Calculations on P_F in tetragonal SrZnPF [P4/nmm] with HSE06 hybrid DFT yield a transition level above valence band (+2/0) of 0.52 eV and a transition level below conduction band (+2/0) of 1.19 eV.

Calculations on Al on Hf's site in RbHfF5 [Cmce] with r2SCAN with HSE06 band edges yield a transition level above valence band (0/-1) of 3.02 eV and a transition level below conduction band (0/-1) of 6.09 eV.

Calculations on H_i in orthorhombic BaCl2·H2O [Pnma] with HSE06 hybrid DFT yield a transition level above valence band (+1/-1) of 3.62 eV and a transition level below conduction band (+1/-1) of 3.00 eV.

Calculations on S_N in hexagonal NaPO3NH3 [P63] with r2SCAN with HSE06 band edges yield a transition level above valence band (+1/-1) of 4.13 eV and a transition level below conduction band (+1/-1) of 2.93 eV.

Calculations on Ta_W in amorphous W25O75 (⟨…⟩ over sites) with HSE06 hybrid DFT (remark: this method failed its lab check; a learned potential made the glass) yield a transition level above valence band (0/-1) of 1.11 eV and a transition level below conduction band (0/-1) of 2.66 eV.

With HSE06 hybrid DFT, we obtain for S_O in trigonal InSiO3 [P-31m] a transition level above valence band (+2/0) of 1.50 eV and a transition level below conduction band (+2/0) of 2.85 eV.

With HSE06 hybrid DFT, we obtain for Li_Zn in cubic Cd3ZnSe4 [P-43m] a transition level above valence band (+1/0) of 0.01 eV, a transition level below conduction band (+1/0) of 1.69 eV, a transition level above valence band (0/-1) of 0.11 eV and a transition level below conduction band (0/-1) of 1.59 eV.

Calculations on N_O in antiperovskite Sr3GeO [Pnma] with HSE06 hybrid DFT yield a transition level above valence band (0/-1) of 0.00 eV and a transition level below conduction band (0/-1) of 0.73 eV.

Calculations on Al_Zn in hexagonal ZnWN2 [P63/mmc] with r2SCAN with HSE06 band edges (remark: further charges may be stable) yield a transition level above valence band (+1/0) of 0.95 eV and a transition level below conduction band (+1/0) of 0.01 eV.

With HSE06 hybrid DFT, we obtain for Zr_La in hexagonal LaHPo [P-6m2] a transition level above valence band (+1/0) of 2.21 eV and a transition level below conduction band (+1/0) of 0.03 eV.

With r2SCAN with HSE06 band edges, we obtain for C on As's site in BeSiAsP [Cc] a transition level above valence band (0/-1) of 0.05 eV and a transition level below conduction band (0/-1) of 1.66 eV.

With HSE06 hybrid DFT, we obtain for interstitial La in tetragonal LaOF [P4/nmm] a transition level above valence band (+3/+2) of 3.55 eV and a transition level below conduction band (+3/+2) of 2.81 eV.

Calculations on Hf on La's site in LaPS4 [I41/acd] (site 8a at 0 0.25 0.38) with HSE06 hybrid DFT (remark: further charges may be stable) yield a transition level above valence band (+1/-1) of 2.62 eV and a transition level below conduction band (+1/-1) of 0.91 eV.

Calculations on V_O in rhombohedral Li2TaNbO6 [R3] (at (0.05, 0.34, 0.78) on the 9b Wyckoff position) with r2SCAN with HSE06 band edges (remark: further charges may be stable) yield a transition level above valence band (+2/+1) of 4.17 eV, a transition level below conduction band (+2/+1) of 0.93 eV, a transition level above valence band (+1/0) of 4.39 eV and a transition level below conduction band (+1/0) of 0.71 eV.

With HSE06 hybrid DFT, we obtain for V_O in A-La2O3 (Wyckoff 2d, x = 1/3, y = 2/3, z = 0.65) (remark: further charges may be stable) a transition level above valence band (+2/+1) of 3.84 eV, a transition level below conduction band (+2/+1) of 1.44 eV, a transition level above valence band (+1/0) of 4.45 eV and a transition level below conduction band (+1/0) of 0.82 eV.

Calculations on V_Al in monoclinic K3Al2As3 [P21/m] with HSE06 hybrid DFT yield a transition level above valence band (-1/-3) of 1.42 eV and a transition level below conduction band (-1/-3) of 0.67 eV.

Calculations on Br on Se's site in In2Se3 [Cc] (site 4a at 0.12 0.42 0.35) with r2SCAN+rVV10 with HSE06 band edges yield a transition level above valence band (+1/0) of 1.46 eV and a transition level below conduction band (+1/0) of 0.02 eV.

With HSE06 hybrid DFT, we obtain for the Ge_Al–Ti_Al complex in alpha-Al2O3 [R-3c] a transition level above valence band (+2/+1) of 3.61 eV, a transition level below conduction band (+2/+1) of 4.49 eV, a transition level above valence band (+1/-1) of 5.56 eV, a transition level below conduction band (+1/-1) of 2.55 eV, a transition level above valence band (-1/-2) of 6.70 eV and a transition level below conduction band (-1/-2) of 1.41 eV.

Calculations on Mo_i in 2H-MoSe2 [P63/mmc] with DD-RSH-CAM (remark: The perfect crystal gains by a distortion that a defect or a carrier set off in another calculation, so it is probably unstable at 0 K, and these numbers are for the undistorted form) yield a transition level above valence band (+3/+2) of 0.15 eV, a transition level below conduction band (+3/+2) of 1.29 eV, a transition level above valence band (+2/+1) of 0.91 eV, a transition level below conduction band (+2/+1) of 0.54 eV, a transition level above valence band (+1/0) of 1.30 eV and a transition level below conduction band (+1/0) of 0.15 eV.

With r2SCAN+rVV10 with HSE06 band edges, we obtain for V_Te in rhombohedral BiSbTe3 [R3m] (3a site at (0, 0, 0.82)) (remark: further charges may be stable) a transition level above valence band (+2/0) of 0.42 eV and a transition level below conduction band (+2/0) of 0.22 eV.

Calculations on N on O's site in C16H13ClO2S [P-1] (site 2i at 0.16 0.33 0.49) with DD-RSH-CAM yield a transition level above valence band (0/-1) of 2.18 eV and a transition level below conduction band (0/-1) of 2.53 eV.

With r2SCAN with HSE06 band edges, we obtain for a vanadium atom occupying a Cu lattice site in enargite-type Cu3PS4 (2a site at (0, 0.15, 0)) a transition level above valence band (-1/-2) of 2.18 eV and a transition level below conduction band (-1/-2) of 0.06 eV.

Calculations on Si_P in chalcopyrite MgSiP2 [I-42d] with HSE06 hybrid DFT yield a transition level above valence band (+1/0) of 0.62 eV, a transition level below conduction band (+1/0) of 1.38 eV, a transition level above valence band (0/-1) of 1.22 eV and a transition level below conduction band (0/-1) of 0.78 eV.

With PBE0, we obtain for the N_O–V_Ga complex in beta-Ga2O3 [C2/m] (remark: N_O–v_Ga(+1) can rearrange into a lower defect; N_O–v_Ga can rearrange into a lower defect) a transition level above valence band (+3/+1) of 2.51 eV and a transition level above valence band (+1/-3) of 3.39 eV.

With HSE06 hybrid DFT, we obtain for Al_Zn in stannite Cu2ZnSiS4 [I-42m] a transition level above valence band (+1/0) of 2.33 eV, a transition level below conduction band (+1/0) of 0.21 eV, a transition level above valence band (0/-1) of 2.48 eV and a transition level below conduction band (0/-1) of 0.06 eV.

With r2SCAN with HSE06 band edges, we obtain for C_O in orthorhombic Zr2WO4(PO4)2 (Wyckoff position 8d at (0.07, 0.35, 0.87)) a transition level above valence band (-1/-2) of 3.97 eV and a transition level below conduction band (-1/-2) of 1.30 eV.

With r2SCAN with HSE06 band edges, we obtain for S on F's site in Ba3Sc(CO3)F7 [Cmcm] (site 16h at 0.12 0.24 0.5) (remark: further charges may be stable) a transition level above valence band (0/-1) of 2.73 eV and a transition level below conduction band (0/-1) of 4.42 eV.

Calculations on V_S in tetragonal Rb2Cu2TiS4 [P42/mcm] with r2SCAN with HSE06 band edges (remark: further charges may be stable) yield a transition level above valence band (+1/0) of 1.64 eV and a transition level below conduction band (+1/0) of 1.00 eV.

With r2SCAN with HSE06 band edges, we obtain for V_In in cubic InAl3P4 [P-43m] (remark: further charges may be stable) a transition level above valence band (+3/0) of 0.90 eV, a transition level below conduction band (+3/0) of 1.51 eV, a transition level above valence band (0/-1) of 0.96 eV, a transition level below conduction band (0/-1) of 1.45 eV, a transition level above valence band (-2/-3) of 1.83 eV and a transition level below conduction band (-2/-3) of 0.58 eV.

With HSE06 hybrid DFT, we obtain for Cl_O in monoclinic K6Si2O7 [P21/c] (Wyckoff 4e, x = 0.43, y = 0.66, z = 0.63) a transition level above valence band (+1/0) of 4.23 eV, a transition level below conduction band (+1/0) of 1.02 eV, a transition level above valence band (0/-1) of 4.36 eV and a transition level below conduction band (0/-1) of 0.89 eV.

Calculations on H_i in hexagonal Al5C3N [P63mc] with r2SCAN with HSE06 band edges (remark: further charges may be stable) yield a transition level above valence band (+1/-1) of 1.09 eV and a transition level below conduction band (+1/-1) of 0.54 eV.

Calculations on In vacancy in ScIn(BO3)2 [R-3] with r2SCAN with HSE06 band edges (remark: further charges may be stable) yield a transition level above valence band (-2/-3) of 2.23 eV and a transition level below conduction band (-2/-3) of 3.75 eV.